Computed values

formula  symmetry  theory  result
Zn$_2$(BO$_3$)(OH)  P2$_1$  r2SCAN meta-GGA  one-dimensional rms displacement of Zn atoms at 0 K 0.046 Å; one-dimensional rms displacement of H atoms at 0 K 0.133 Å; one-dimensional rms displacement of B atoms at 0 K 0.055 Å; one-dimensional rms displacement of O atoms at 0 K 0.063 Å
L10 NiCu  -  r2SCAN meta-GGA  one-dimensional rms displacement of Ni atoms at 0 K 0.041 Å; one-dimensional rms displacement of Cu atoms at 0 K 0.039 Å
SrB$_2$C$_2$  I4/mcm  r2SCAN meta-GGA  one-dimensional rms displacement of Sr atoms at 0 K 0.038 Å; one-dimensional rms displacement of B atoms at 0 K 0.052 Å; one-dimensional rms displacement of C atoms at 0 K 0.054 Å
CeRhAs  Pnma  r2SCAN meta-GGA  one-dimensional rms displacement of Ce atoms at 0 K 0.037 Å; one-dimensional rms displacement of Rh atoms at 0 K 0.044 Å; one-dimensional rms displacement of As atoms at 0 K 0.043 Å
inverse spinel NiFe$_2$O$_4$  Imma  r2SCAN+U  one-dimensional rms displacement of Ni atoms at 0 K 0.038 Å; one-dimensional rms displacement of Fe atoms at 0 K 0.038 Å; one-dimensional rms displacement of O atoms at 0 K 0.052 Å
Bi$_3$Ga$_5$O$_{12}$  Ia$\bar{3}$d  r2SCAN meta-GGA  one-dimensional rms displacement of Bi atoms at 0 K 0.034 Å; one-dimensional rms displacement of Ga atoms at 0 K 0.036 Å; one-dimensional rms displacement of O atoms at 0 K 0.056 Å
LuBiO$_3$  Pnma  r2SCAN meta-GGA  one-dimensional rms displacement of Lu atoms at 0 K 0.030 Å; one-dimensional rms displacement of Bi atoms at 0 K 0.031 Å; one-dimensional rms displacement of O atoms at 0 K 0.060 Å
TiRuIrAl  F-43m  r2SCAN meta-GGA  one-dimensional rms displacement of Ti atoms at 0 K 0.037 Å; one-dimensional rms displacement of Ru atoms at 0 K 0.030 Å; one-dimensional rms displacement of Ir atoms at 0 K 0.026 Å; one-dimensional rms displacement of Al atoms at 0 K 0.046 Å
α-Y$_2$NCl$_3$  -  r2SCAN meta-GGA  one-dimensional rms displacement of Y atoms at 0 K 0.039 Å; one-dimensional rms displacement of N atoms at 0 K 0.055 Å; one-dimensional rms displacement of Cl atoms at 0 K 0.060 Å
TlSmTe$_2$  R$\bar{3}$m  r2SCAN+rVV10  one-dimensional rms displacement of Tl atoms at 0 K 0.045 Å; one-dimensional rms displacement of Sm atoms at 0 K 0.038 Å; one-dimensional rms displacement of Te atoms at 0 K 0.040 Å